| crystal | space group | functional | remark | result |
|---|---|---|---|---|
| CsSrPS4 | No. 11 | PBE | - | cell volume 423.2 Å³; number of atoms in the cell 14 |
| K2Li4SbAs | No. 25 | PBEsol | - | unit cell volume 199.7 Å³; number of formula units Z 1 |
| CsPbTlCl6 | No. 149 | PET-MAD-S 1.6+D3(BJ) (machine-learned potential) | - | unit-cell volume 334.6 Å³; number of formula units Z 1; volume per atom 37.18 Å³ |
| LuPtSi | No. 62 | r2SCAN | - | volume of the conventional unit cell 212.5 Å³; number of atoms in the cell 12 |
| Sn5CdO6 | No. 8 | PBEsol | - | volume of the unit cell 400.8 Å³; number of atoms in the cell 24; volume per atom 16.70 Å³ |
| In4Hf2GeO12 | No. 1 | r2SCAN | - | unit cell volume 226.8 Å³; number of atoms in the cell 19; volume per atom 11.94 Å³ |
| KPt2InS6 | C2/m | r2SCAN | - | unit cell volume 520.8 Å³; number of formula units Z 2 |
| TaNb3V2C6 | No. 12 | PET-MAD-S 1.6 (machine-learned potential) | - | conventional cell volume 253.2 Å³; number of formula units Z 2 |
| BaFBr | No. 62 | r2SCAN | - | conventional cell volume 378.4 Å³; number of atoms in the cell 12; volume per atom 31.53 Å³ |
| Sr2SO | Pmma | PBEsol | - | unit cell volume 170.2 Å³; number of formula units Z 2 |
| ScMo6S8 | No. 148 | r2SCAN | - | conventional cell volume (hexagonal axes, 45 atoms) 798.8 Å³ |
| Fe4Ni15Ir | P4/mmm | r2SCAN | - | conventional cell volume (Z = 1) 220.4 Å³ |
| CaNi2GaO6 | No. 12 | r²SCAN+rVV10 | - | unit cell volume (20 atoms) 230.4 Å³ |
| ScSeF | No. 12 | MACE-MPA-0+D3(BJ) (machine-learned potential) | - | unit cell volume 214.8 Å³; number of atoms in the cell 12 |
| AuIn | No. 63 | PET-OMat-S (machine-learned potential) | - | conventional cell volume 174.5 Å³; number of formula units Z 4 |
| β-tin-type indium antimonide | - | PBE | - | cell volume V 113.3 Å³; number of atoms in the cell 4 |
| SrYO2 | No. 227 | r2SCAN | - | unit cell volume (64 atoms) 971.5 Å³ |
| AlVO3 | No. 148 | r²SCAN+U+rVV10 | - | cell volume V (hexagonal axes) 278.4 Å³; number of formula units Z 6; volume per atom 9.280 Å³ |
| yttrium niobate | No. 113 | PBEsol | - | unit cell volume 155.7 Å³; number of formula units Z 2 |
| ReAlSi | P4/nmm | PET-OMAD-S (machine-learned potential) | - | volume of the unit cell 80.74 Å³; number of atoms in the cell 6; volume per atom 13.46 Å³ |
| Rb2NpO3 | No. 36 | r2SCAN | - | volume of the conventional unit cell 519.1 Å³; number of atoms in the cell 24 |
| HfGeSi2O8 | Cmm2 | MACE-MPA-0 (machine-learned potential) | - | conventional cell volume (24 atoms) 227.7 Å³; volume per atom 9.489 Å³ |
| In2Ga2PSbAs2 | No. 6 | HSE03+SOC | - | conventional cell volume (8 atoms) 211.9 Å³; volume per atom 26.49 Å³ |
| HfSnS2Se2 | No. 156 | r²SCAN+D3(BJ) | - | volume of the unit cell (Z = 1) 146.5 Å³; volume per atom 24.41 Å³ |
| MgMoO | No. 129 | r2SCAN | - | unit cell volume 906.4 Å³; number of formula units Z 26; volume per atom 11.62 Å³ |
| Ca3MoO6 | No. 146 | r²SCAN+U | - | unit cell volume (hexagonal axes) 398.1 Å³; number of atoms in the cell 30 |
| LaRu2SiAs | No. 107 | r2SCAN | - | conventional cell volume 182.0 Å³; number of atoms in the cell 10 |
| VIrGe | No. 216 | r2SCAN | - | volume of the unit cell 195.7 Å³; number of atoms in the cell 12 |
| Rb2CrAs2 | Ibam | r²SCAN+rVV10 | - | cell volume V (Z = 4) 642.4 Å³ |
| Hf6CO2 | No. 162 | PBEsol | - | volume of the conventional unit cell 137.2 Å³; number of atoms in the cell 9; volume per atom 15.25 Å³ |
| AuCu3OS | R3m | PBE+U+D3 | doubtful: it relaxed to a cell whose proportions differ from the given one's by over 8% | conventional cell volume (hexagonal axes) 310.7 Å³; number of atoms in the cell 18 |
| Pd2Ga | No. 62 | r2SCAN | - | conventional cell volume (Z = 4) 175.2 Å³; volume per atom 14.60 Å³ |